C4H6CuO5 (Pmn21)
functional: r²SCAN+rVV10
magnetic moment: 0.06 μB/atom

Ga4Pd3Y (P4/mmm)
functional: HSE06
formation energy: -0.74 eV/atom

CePbKBr6 (P-31c)
functional: r²SCAN+U
magnetisation: 0.033 T

bismuth(III) chloride (BiCl3) (Pnma)
functional: r²SCAN+rVV10
energy above hull: 10 meV/atom
cohesive energy: 2.84 eV/atom
density: 5.04 g/cm³
formation energy with spin-orbit coupling: -1.117 eV/atom
experimental value: BiCl3 (Pna21): cohesive energy 951.2 kJ/mol, or 2.465 eV per atom (298 K, enthalpy of atomisation at 298.15 K), density 4.75 g/cm³ (printed as specific gravity); BiCl3 (phase not stated): formation enthalpy -379.1 kJ/mol, or -0.9823 eV/atom (298 K)

Ir3PuB2 (P6/mmm), +2.4% biaxial strain in (0001), no Poisson relaxation
functional: r2SCAN
density of states within about 0.2 eV of the Fermi level: 0.387 states/eV per atom
spin polarisation near the Fermi level: 55.64 %
largest spin moment on one atom: 4.988 μB
energy relative to the unstrained cell: 27.09 meV/atom
mean in-plane stress, positive in tension: 12.62 GPa

RuHoB2 (Pnma)
functional: r2SCAN
elastic constant (C11): 337 GPa
elastic constant (C12): 87.0 GPa
elastic constant (C13): 130 GPa
elastic constant (C22): 391 GPa
elastic constant (C23): 144 GPa
elastic constant (C33): 340 GPa

C16H16N2O2S (P-1)
functional: r2SCAN
r2SCAN gap without the coupling: 2.49 eV

BiBa3As4 (Immm)
functional: r²SCAN+rVV10
formation energy: -1.02 eV/atom

CuBiSrTe3 (P21/m)
functional: r²SCAN shifted to the HSE06 gap + SOC
calculated onset above band gap: 0.24 eV
onset of direct absorption at 10 per μm: 1.65 eV
direct absorption at 589 nm: 29 per μm
efficiency of an ideal solar cell 0.5 μm thick by direct absorption: 15.8 %

KNi3AlSi3O12H2 (P1)
functional: HSE06
calculated band gap: 4.56 eV

In4NP2As (Pmm2)
functional: vdW-DF2
volume: 26.6 Å³/atom

MoCrAl2O6 (P-3m1), temperature: 300, grain: 20
functional: Boltzmann equation in PET-OMat, on a structure that the potential relaxed and DFT didn't
mean lattice thermal conductivity at 300 K by the Boltzmann equation in a learned potential: 37.48 W/(m K)
lattice thermal conductivity in its best direction at 300 K by the Boltzmann equation in a learned potential: 44.59 W/(m K)
lattice thermal conductivity in its worst direction at 300 K by the Boltzmann equation in a learned potential: 23.28 W/(m K)
ratio of the best direction's lattice thermal conductivity to the worst's at 300 K by the Boltzmann equation in a learned potential: 1.92
mean lattice thermal conductivity with one isotope of each element at 300 K by the Boltzmann equation in a learned potential: 39.00 W/(m K)
mean width of the phonons, as a share of their frequency, at 300 K by the Boltzmann equation in a learned potential: 0.66 %